First-principles data

With DFT (r2SCAN), we obtain for Zn₄Au₂Ni [I4/mmm] a plasma frequency of 7.45 eV, a rms Fermi velocity of 9.48 ×10⁵ m/s, a resistivity times mean free path of 8.66 ×10⁻¹⁶ Ω m², a lowest plasma frequency of 7.20 eV, a highest plasma frequency of 7.56 eV and a resistivity times mean free path along best axis of 8.41 ×10⁻¹⁶ Ω m². Calculations on the V_Ge defect in GeTa₂O₆ [Cc] (in the growth that favours it most) with r²SCAN with HSE06 band edges yield a formation energy with Fermi level at valence band top (charge +2) of 1.24 eV, a formation energy with Fermi level at valence band top (charge 0) of 2.61 eV, a formation energy with Fermi level at valence band top (charge -1) of 3.09 eV and a formation energy with Fermi level at valence band top (charge -2) of 4.32 eV. Calculations on Zn₃Rh₄La₂ [Cmce] with DFT (r2SCAN) yield a colour CIELAB (L*) of 79, a colour CIELAB (a*) of -1, a colour CIELAB (b*) of 2 and a colour CIELAB (C*) of 2. Calculations on Ce3NpZr2N6 [C2/m] with DFT (r2SCAN) yield a states at Fermi level with spin-orbit coupling of 0.68 per eV per atom. With hybrid DFT (HSE06), we obtain for the (010) facet of SnCdCu₂SeS₃ [Cm] (outermost layer a half-occupied layer of CuS, subsurface CuS, from the bulk band edges) a surface electron affinity of 5.11 eV. Calculations on Cu3Au-type Mn₃Ge (-1% biaxial strain in the (001) plane) with DFT (r2SCAN) yield a density of 7.366 g/cm³, a mean distance to the nearest neighbour of 2.648 Å, a shortest distance from Ge to its first shell of neighbours of 2.648 Å, a longest distance from Ge to its first shell of neighbours of 2.673 Å and a strain normal to the (001) plane of 0.892 %. Calculations on Sn₃Y₅ [P6₃/mcm] with DFT (r2SCAN) yield a shear modulus of 48.2 GPa, a Young's modulus of 116 GPa, a Poisson ratio of 0.21, a density of 5.80 g/cm³, a hydrostatic bulk modulus of 64.7 GPa and a universal anisotropy index of 0.09. Calculations on Sr3Zn2Al2 [Pbcm] with DFT (r2SCAN) yield a nearest neighbours (Zn–Al) of 2.69 Å, a nearest neighbours (Sr–Al) of 3.23 Å and a nearest neighbours (Sr–Zn) of 3.28 Å. Calculations on Cu₂Pt₃Sr [P6/mmm] with DFT (r2SCAN) yield a calculated band gap with spin-orbit coupling of 0.00 eV. With DFT (r2SCAN), we obtain for the (001) facet of theta-Ga₂Cu (11.5 Å film) a surface energy of 1.10 J/m2. Calculations on Cu₂Bi₂O₂SeS [P4mm] with DFT (r2SCAN) yield a mean electron mass of 0.36 m_e. With r²SCAN+rVV10, we obtain for ZrZn₆Ba₆S₁₄ [I4/mcm] an elastic constant (C11) of 79.3 GPa, an elastic constant (C12) of 33.4 GPa, an elastic constant (C13) of 39.2 GPa, an elastic constant (C33) of 119 GPa, an elastic constant (C44) of 32.9 GPa and an elastic constant (C66) of 29.1 GPa. Calculations on Al₅CdBa₅ [P-6m2] with DFT (r2SCAN) yield a bulk modulus of 27 GPa. Calculations on K2U2TiSe6 [C2/m] with r²SCAN+rVV10 yield a band centre from the Fermi level (filled shells, Ti 3d) of -2.12 eV, an electrons per atom (filled shells, Se 4p) of 4.6 and a band centre from the Fermi level (filled shells, Se 4p) of -3.19 eV. With r²SCAN+U, we obtain for BiCoIrO6 [P42nm] (at 600 K) a frequency below which heat is carried (50%) of 60 cm-1 and a frequency below which heat is carried (90%) of 132 cm-1. Calculations on TiUK₂N₄ [P2/m] with r²SCAN shifted to the HSE06 gap yield a refractive index at long wavelengths of 2.64, an electronic permittivity of 6.95, a refractive index at 589 nm of 2.94, a birefringence at long wavelengths of 0.709, a birefringence at 589 nm of 1.010 and an onset of direct absorption at 1 per μm of 2.46 eV. Calculations on AcGaTiO5 [C2/c] with DFT (r2SCAN) yield a distance to the next valence band of 0.00 eV. With DFT (r2SCAN), we obtain for 193Ir Mössbauer spectroscopy of Ir₃SrP₂ [C2/m] a mean isomer shift against Ir metal of -0.72 mm/s. With r²SCAN+rVV10, we obtain for InSc₃Se₆ [I4₁/amd] a net moment of 0.00 μB/atom. With DFT (r2SCAN), we obtain for Sr3In2O6 [I4/mmm] a bulk modulus of 106 GPa. Calculations on AlPtMn [P6₃/mmc] with BEEF-vdW yield a volume of 15.1 Å³/atom. With DFT (r2SCAN), we obtain for Zr4GaSi [I422] a bulk modulus of 121 GPa. With r²SCAN with HSE06 band edges, we obtain for the N_O defect in Ti₃Sr₂O₈ [C2/m] (site 4i at 0.09 0 0.4) an emission width at 300 K (electron capture at charge 0) of 0.74 eV. Calculations on the neutral Ti_Nb defect (site 1 of 2) in TiNb₂HfO₈ [Pmm2] (24-atom cell) with DFT (PBEsol) yield a density of states within about 0.4 eV of the Fermi level of 0.232 states/eV per atom.